Simulation summary

When Pm-3m ScAl3(111) on P63/mmc Re(0001) is calculated with r2SCAN+rVV10, the work of separation is 3.96 J/m², the shortest distance across is 2.52 Å and the contact potential is -0.72 eV. We ran r2SCAN on Rh2FeIn (P4/mmm) and found that its reflectance (450 nm) is 62 %, its reflectance (550 nm) is 60 %, its reflectance (633 nm) is 59 % and its reflectance (650 nm) is 59 %. We ran r2SCAN on TbRe2 (P6_3/mmc) (remark: 4f levels left out) and found that its calculated band gap with spin-orbit coupling is 0.00 eV. We ran r2SCAN+U on MnPdPt2O6 (R3) and found that its shear modulus is 54 GPa and its Young's modulus is 147 GPa. When AgMgF4 (P21/c) is calculated with r2SCAN, the bulk over shear modulus is 2.97, the longitudinal sound speed is 5.17 km/s, the transverse sound speed is 2.49 km/s, the mean sound speed is 2.80 km/s, the Debye temperature is 360 K and the minimum lattice thermal conductivity is 1.0 W/(m K). We ran PBEsol on CdHg2In3Sb3Te3 (Cm) and found that its lowest optical phonon at the zone centre (negative if imaginary) is 24.29 cm⁻¹. When RbK2OF (P2_1/m) is calculated with r2SCAN shifted to the HSE06 gap, the refractive index at 589 nm (along b) is 1.61, the refractive index at 589 nm (at 11° from a) is 1.65 and the refractive index at 589 nm (at 12° from c) is 1.68. We ran r2SCAN with spin–orbit coupling on electrons in MgGaN (P4/nmm) (remark: The undoped crystal's own electrons and holes change the coefficient by 10 μV/K or more up to 10²¹ per cm³ at 300 K, up to 10²¹ at 600 K and up to 10²¹ at 900 K, and the second set's often at heavier doping and lower temperature too. Those values hang on the overlap, and on giving electrons and holes the same relaxation time. r2SCAN can close a real gap) and found that its Seebeck coefficient at 300 K (doping 1e+18 per cm³) is -1 μV/K, its Seebeck coefficient at 300 K (doping 1e+19 per cm³) is -1 μV/K, its Seebeck coefficient at 300 K (doping 1e+20 per cm³) is -1 μV/K and its Seebeck coefficient at 300 K (doping 1e+21 per cm³) is -2 μV/K. We ran r2SCAN with HSE06 band edges on Li replacing Mg in ordered inverse spinel MgGa2O4 (P4_122) and found that its zero phonon line (electron capture at charge 0) is 3.23 eV, its relaxation energy (electron capture at charge 0) is 1.23 eV, its mean phonon energy (electron capture at charge 0) is 58 meV, its lower bound on the Huang Rhys factor (electron capture at charge 0) is 21.1, its classical barrier to nonradiative capture (electron capture at charge 0) is 0.81 eV and its emission peak if radiative (electron capture at charge 0) is 2.00 eV. We ran r2SCAN on Y3ZnSn2 (Pnma) and found that its mean Bader basin volume (Y) is 18.8 Å³, its mean Bader basin volume (Zn) is 23.3 Å³ and its mean Bader basin volume (Sn) is 39.4 Å³. We ran r2SCAN on Ta2GaC MAX phase (P63/mmc) (-1% biaxial strain in the (0001) plane) and found that its volume is 14.0 Å³ per atom. We ran HSE06 on a (110) slab of Mg5La2Y (I4/mmm) (7.7 Å thick) (remark: doubtful: it includes the strain energy of another functional's geometry) and found that its surface energy is 0.86 J/m².